First-principles data

[DFT-r2SCAN] orthorhombic CrZnK₂F₇ (space group Imma, No. 74) (remark: another spin order may be lower): magnetic moment = 3.00 μB per formula unit
[r2SCAN+rVV10] orthorhombic ZnSr₂P₂ (space group Cmc2₁, No. 36): net magnetic moment per formula unit = 0.00 μB
[DFT-r2SCAN] trigonal Ga₂Be₄Th₅Ge₂Si₃ (space group P3m1, No. 156): total magnetic moment per formula unit = 0.00 μB
[DFT-PBE] CsCl-type CsAu (space group Pm-3m): net magnetic moment per formula unit = 0.00 μB